U2TaC2 (space group C2/m, #12) was studied in DFT-r2SCAN, where its theoretical density equals 15.85 g/cc, its energy relative to the most stable decomposition products equals 40 meV per atom, its energy of cohesion equals 7.26 eV/atom and its electronic density of states at the Fermi level N(EF) equals 0.83 per eV per atom.